Calculated properties

Formula & Symmetry & Method & Result \\
\hline
Cs$_2$HgS$_2$ & Pbam & HSE06 & calculated smallest direct gap 3.34 eV; calculated E$_g$^SOC 3.29 eV; calculated E$_g$^dir (with SOC) 3.36 eV \\
La4Cu3O4S4 & I-42m & r2SCAN & V/N 17.8 Å3/atom \\
Nb$_3$V$_2$W$_3$ & Immm & r2SCAN & ΔE$_f$ -0.01 eV per atom \\
Ho$_{11}$In$_6$Si$_4$ & I4/mmm & r2SCAN & elastic stiffness constant C$_{11}$ 140 GPa; elastic stiffness constant C$_{12}$ 48.1 GPa; elastic stiffness constant C$_{13}$ 38.6 GPa; elastic stiffness constant C$_{33}$ 129 GPa; elastic stiffness constant C$_{44}$ 41.3 GPa; elastic stiffness constant C$_{66}$ 53.2 GPa \\